r²SCAN+U run on monoclinic Cu3AgNa2O6 (C2/m, No. 12), temperature: 300 finished: lattice thermal conductivity in its best direction at 300 K by the Boltzmann equation in r2SCAN+U = 25.30 W/(m K), mean lattice thermal conductivity with one isotope of each element at 300 K by the Boltzmann equation in r2SCAN+U = 10.12 W/(m K), share of the heat-carrying phonons' scattering that is by four-phonon collisions at 300 K by the Boltzmann equation in r2SCAN+U = 16.0 %, free path beyond which half of the heat is carried at 300 K by the Boltzmann equation in r2SCAN+U = 13.8 nm, lattice thermal conductivity along a at 300 K by the Boltzmann equation in r2SCAN+U = 2.41 W/(m K), lattice thermal conductivity along b at 300 K by the Boltzmann equation in r2SCAN+U = 25.30 W/(m K)